Simulation summary

[r2SCAN+U+rVV10] V2O5 (P4/n, tetragonal): cell volume (14 atoms) = 168.8 Å³
[B3LYP] GdAg2 (I4/mmm): unit cell volume (Z = 2) = 139.7 Å³, volume per atom = 23.29 Å³
[SevenNet-l3i5 (machine-learned potential)] Rb2SnF6 (P-3m1): cell volume (Z = 1) = 163.4 Å³, volume per atom = 18.16 Å³
[DFT-r2SCAN] ZrTiSi2 (Pmn21): volume of the conventional unit cell (8 atoms) = 129.7 Å³
[rVV10] SnF4 (C2/c, monoclinic): volume of the unit cell = 239.7 Å³, number of formula units Z = 4
[PET-MAD-S 1.6 (machine-learned potential)] Pb3SnSe2Te2 (Pmmm): unit cell volume (8 atoms) = 255.9 Å³
[PBE+SOC] AgHgI2 (P3m1, trigonal): unit-cell volume (4 atoms) = 167.4 Å³
[DFT-PBE] nitratine (NaNO3): unit cell volume (hexagonal axes) = 394.0 Å³, number of atoms in the cell = 30
[DFT-HSE06] CdGa2Se4 (P-42m, tetragonal): unit cell volume = 183.9 Å³, number of atoms in the cell = 7
[DFT-r2SCAN] Cr2CoAl3 (P4/mmm, tetragonal) (remark: not the ground state): unit cell volume = 78.64 Å³, number of formula units Z = 1
[DFT-PBEsol] SrLi6F8 (R-3): unit-cell volume (hexagonal axes, Z = 3) = 474.8 Å³
[HSEsol] SrNi2Ge2 (Fmmm, orthorhombic): unit-cell volume = 345.5 Å³, number of atoms in the cell = 20, volume per atom = 17.28 Å³